Formula	Symmetry	Theory	Result
IrNi₃	I4/mmm	r²SCAN	average on-site plus induced spin moment μs per Ir 0.76 μB
Te₄V	P4/mcc	r²SCAN	average on-site plus induced spin moment μs per V 1.43 μB
KMnCl₃·2H₂O	P1̄	r2SCAN+U	average on-site plus induced spin moment μs per Mn 5 μB
C6H8MnN8O4	Pnnm	r2SCAN+rVV10	average on-site plus induced spin moment μs per Mn 5 μB
As₂FeZr	P4/nmm	r²SCAN	average on-site plus induced spin moment μs per Fe 2.69 μB
α-CoO₆V₂	C2/m	r2SCAN+U	average on-site plus induced spin moment μs per Co 3 μB
C14H12CoN2O10	P-1	r2SCAN+rVV10	average on-site plus induced spin moment μs per Co 3 μB
gamagarite (Ba₂FeHO₉V₂)	-	r2SCAN+U	average on-site plus induced spin moment μs per Fe 5 μB